Simulation summary

Calculations on Pt3IrHf12 [Fm-3] with r2SCAN yield a volume of the unit cell (Z = 4) of 1233 Å³ and a volume per atom of 19.27 Å³. Calculations on Mo2Nb3Ta2 [R-3m] with r2SCAN yield a volume of the unit cell (hexagonal axes) of 361.6 Å³, a number of formula units Z of 3 and a volume per atom of 17.22 Å³. With r2SCAN, we obtain for LaCu3Ge2 [P63/mmc] a volume of the unit cell (Z = 2) of 207.1 Å³. Calculations on InNaSTe [Pmm2] with PET-OMAD-S (machine-learned potential) yield a volume of the unit cell of 289.5 Å³ and a number of atoms in the cell of 12. With r2SCAN, we obtain for Ga16Co3Sm4 [P4/mmm] a volume of the unit cell (23 atoms) of 404.1 Å³. Calculations on MoNb5 [Cmmm] with LDA yield a volume of the unit cell of 200.4 Å³ and a number of formula units Z of 2. With r2SCAN, we obtain for Mg3CdTe4 [R3m] a volume of the unit cell (hexagonal axes, 24 atoms) of 819.7 Å³. Calculations on NiTiY [P4/nmm] with r2SCAN yield a volume of the unit cell (Z = 2) of 116.2 Å³.